First-principles data

Crystal, Space group, System, Method, Result
BeHgZnTe₃, P3m1, -, DFT-PBEsol, lowest optical phonon at the zone centre (negative if imaginary) 25.25 cm⁻¹
B2 CoAl, Pm-3m, +1.5% uniaxial strain along [110], SevenNet-l3i5 (machine-learned potential), lowest optical phonon at the zone centre (negative if imaginary) 283.2 cm⁻¹
ScGaN₂, R3m, -, DFT-PBEsol, lowest optical phonon at the zone centre (negative if imaginary) 123.1 cm⁻¹; mean electronic relative permittivity 6.714; long-wavelength refractive index (mean over directions) 2.591; birefringence (extraordinary less ordinary index) -0.068
phi-AgIn₂, I4/mcm, -, DFT-r2SCAN, lowest optical phonon at the zone centre (negative if imaginary) 45.68 cm⁻¹; resistivity from phonons at 300 K (in the basal plane) 13.07 μΩ cm; resistivity from phonons at 300 K (along c) 15.41 μΩ cm; electron-phonon coupling constant λ 0.827; electrons' mean free path at 300 K 7.536 nm
Ga₂AlN₃, I4̄m2, -, DFT-PBEsol, lowest optical phonon at the zone centre (negative if imaginary) 172.4 cm⁻¹; mean lattice thermal conductivity at 300 K 116.6 W/(m K); lattice thermal conductivity across the c axis at 300 K 133.6 W/(m K); mean lattice thermal conductivity at 300 K with a single isotope of each element 127.7 W/(m K)
Zn6SSe4Te, P3m1, -, MACE-MPA-0 (machine-learned potential), lowest optical phonon at the zone centre (negative if imaginary) 27.79 cm⁻¹
Sr₂HfRuO₆, I4/m, -, RPBE, lowest optical phonon at the zone centre (negative if imaginary) -41.25 cm⁻¹
CdMg₃S₃Se, P3m1, -, DFT-PBEsol, lowest optical phonon at the zone centre (negative if imaginary) 38.45 cm⁻¹; mean electronic relative permittivity 4.746; long-wavelength refractive index (mean over directions) 2.179; birefringence (extraordinary less ordinary index) 0.000